First-principles data

| formula | space group | functional | remark | result |
|---|---|---|---|---|
| CrSb2 | Pnnm, No. 58 | SCAN | in its own antiferromagnetic order | net moment 0.00 μB/formula unit |
| Ca3ZnO | Pm-3m, No. 221 | r²SCAN | - | total magnetic moment per formula unit 0.00 μB |
| CsLaW2O8 | P4/nnc, No. 126 | HSE | - | magnetic moment per formula unit 0.00 μB |
| SrCo2P4 | I4/mmm, No. 139 | r²SCAN | - | magnetic moment 0.72 μB per formula unit |
| Tl2PbMnCl6 | P-1 | r2SCAN+U+rVV10 | - | magnetic moment per formula unit 0.00 μB |
| ScGaN2 | Pmc21 | HSE | - | net moment per formula unit 0.00 μB |
| RuTeS | Pmn21, No. 31 | r2SCAN+rVV10 | - | total magnetic moment 0.00 μB per formula unit |
| LiHg3 | P63/mmc, No. 194 | r²SCAN | - | magnetic moment 0.00 μB/formula unit |
| SiO2 | P21/c, No. 14 | r2SCAN+rVV10 | - | magnetic moment 0.00 μB/formula unit |
| Heusler Pd2MnAl | Fm-3m, No. 225 | r²SCAN | the magnetic order is undecided | net moment 4.38 μB/formula unit |
| YGaAlN3 | Cc, No. 9 | r²SCAN | - | magnetic moment 0.00 μB/formula unit |
| MnFePtNi9 | Amm2, No. 38 | GGA-PBE | another spin order may be lower | magnetic moment 11.70 μB per formula unit |
| MnFeCo6B4 | Amm2 | GGA-PBEsol | another spin order may be lower | magnetic moment per formula unit 9.93 μB |
| Ti6Rh5Ga | Immm | r²SCAN | - | magnetic moment 0.00 μB/formula unit |
| AlTiTaO6 | P42nm, No. 102 | r2SCAN+U | - | total magnetic moment 0.00 μB per formula unit |
| Sc2Se2BrCl | Pmm2, No. 25 | HSE06+D3 | - | net moment per formula unit 0.00 μB |
| Fe3Co | Pmma, No. 51 | GGA-PBEsol | - | total magnetic moment 9.07 μB per formula unit |
| Fe3CoAl2 | P-3m1 | r²SCAN | - | total spin moment 8.00 μB/formula unit |
| CaLaAlO4 | I4mm, No. 107 | HSE | - | total magnetic moment 0.00 μB per formula unit |
| GdWH8 | I4mm, No. 107 | r²SCAN | - | total magnetic moment 8.0 μB per formula unit |
| BaSrIrBiO6 | P1, No. 1 | GGA-PBEsol | another spin order may be lower | total magnetic moment 1.63 μB per formula unit |
| Na2PdH4 | P4/mmm, No. 123 | r2SCAN+rVV10 | - | magnetic moment 0.00 μB per formula unit |
| SrRuO3 | I4/mcm, No. 140 | SCAN | - | total spin moment per formula unit 2.0 μB |
| Na2MgC4 | P42/nnm | r²SCAN | - | magnetic moment per formula unit 0.00 μB |